- Ta3Au4Cd3 in P4/mmm: PBEsol conventional cell volume (10 atoms) 179.8 Å³
- ordered GeSe<sub>0.5</sub>Te<sub>0.5</sub> in P4/mmm, tetragonal: r2SCAN conventional cell volume 97.86 Å³, number of atoms in the cell 4
- Y<sub>2</sub>BaTe<sub>4</sub> in Cm, monoclinic: r2SCAN+rVV10 conventional cell volume 545.2 Å³, number of formula units Z 2, volume per atom 38.94 Å³
- LiH<sub>3</sub>N<sub>3</sub>C<sub>3</sub>Se<sub>3</sub>Cl in R3m, rhombohedral: MACE-MPA-0 (machine-learned potential) (remark: doubtful: it relaxed to a cell whose proportions differ from the given one's by over 8%) conventional cell volume (hexagonal axes, Z = 3) 836.0 Å³
- hexagonal antiperovskite Ba<sub>3</sub>SbN in P6<sub>3</sub>/mmc, hexagonal: r2SCAN+rVV10 conventional cell volume (Z = 2) 325.3 Å³
- SnTiO<sub>4</sub> in I4<sub>1</sub>md, tetragonal: r2SCAN+D3(BJ)-ATM conventional cell volume (24 atoms) 269.1 Å³
- antimony(III) telluride in R-3m, rhombohedral: PBE+D3(BJ) conventional cell volume (hexagonal axes) 471.0 Å³, number of formula units Z 3, volume per atom 31.40 Å³
- CrCoSe<sub>2</sub> in Pmm2, orthorhombic: r2SCAN+rVV10 conventional cell volume 82.40 Å³, number of formula units Z 1
- Sn<sub>6</sub>Mn<sub>6</sub>Lu in P6/mmm, hexagonal: r2SCAN conventional cell volume 247.4 Å³, number of formula units Z 1
- SnAlZn<sub>4</sub>La<sub>6</sub> in I4/mmm, tetragonal: SevenNet-l3i5 (machine-learned potential) conventional cell volume 662.6 Å³, number of atoms in the cell 24
- PtCo in Pmma, orthorhombic: EAM (force field) conventional cell volume 50.87 Å³, number of formula units Z 2
- TiInAl2N4 in Pm: PET-OMat-S (machine-learned potential) conventional cell volume (Z = 1) 99.54 Å³
- HoOsB2 in Pnma: PBE conventional cell volume (16 atoms) 198.4 Å³
- cubic rubidium sulphide: PBEsol conventional cell volume (Z = 4) 452.7 Å³
- NbYPb<sub>2</sub>O<sub>6</sub> in C2/m, monoclinic: PBEsol conventional cell volume 283.0 Å³, number of formula units Z 2
- GeO in R3m: r2SCAN+rVV10 conventional cell volume (hexagonal axes) 94.68 Å³, number of atoms in the cell 6
- Zn<sub>2</sub>SSe in Cm, monoclinic: PET-OMAD-S (machine-learned potential) conventional cell volume 332.1 Å³, number of formula units Z 4
- vanadium monosulfide in Pmmn, orthorhombic: r2SCAN+rVV10 conventional cell volume 62.76 Å³, number of formula units Z 2
- W<sub>2</sub>Nb in P2<sub>1</sub>/m, monoclinic: r2SCAN+rVV10 conventional cell volume 98.28 Å³, number of atoms in the cell 6
- Ca<sub>3</sub>SiO in Imma, orthorhombic: HISS conventional cell volume 414.1 Å³, number of atoms in the cell 20
- ZnCsP in P-6m2, hexagonal: HSE06 conventional cell volume (3 atoms) 85.98 Å³
- ZrAl<sub>2</sub>BaO<sub>6</sub> in P-3m1, trigonal: PBEsol conventional cell volume 126.7 Å³, number of formula units Z 1
- Fe2Ga2S5 in P-3m1: r2SCAN+rVV10 (remark: not the ground state) conventional cell volume (9 atoms) 169.8 Å³, volume per atom 18.87 Å³
- Zr2Ti2C3 in R-3m: r2SCAN conventional cell volume (hexagonal axes, 21 atoms) 280.3 Å³
- tetragonal K5ORbTe2 in I4mm, tetragonal: MS0 conventional cell volume (18 atoms) 634.1 Å³
- Pt<sub>2</sub>Mg<sub>3</sub>Ba<sub>2</sub> in C2/m, monoclinic: MACE-MPA-0 (machine-learned potential) conventional cell volume 378.6 Å³, number of atoms in the cell 14
- T1-pentamolybdenum trisilicide: PBEsol conventional cell volume (32 atoms) 449.6 Å³
- orthoferrite SmFeO<sub>3</sub>: r2SCAN+U conventional cell volume 233.8 Å³, number of atoms in the cell 20
- HfPoSe4 in P2/m: r2SCAN+rVV10 conventional cell volume (Z = 1) 165.7 Å³, volume per atom 27.62 Å³
- VNb<sub>2</sub>O<sub>3</sub> in P4mm, tetragonal: r2SCAN conventional cell volume (18 atoms) 213.1 Å³, volume per atom 11.84 Å³
- SrBaTeBr<sub>2</sub> in P2/m, monoclinic: PBEsol+D3(BJ) conventional cell volume 362.3 Å³, number of atoms in the cell 10, volume per atom 36.23 Å³
- Zn<sub>3</sub>AuAgRh in I4/mmm, tetragonal: r2SCAN conventional cell volume 355.0 Å³, number of formula units Z 4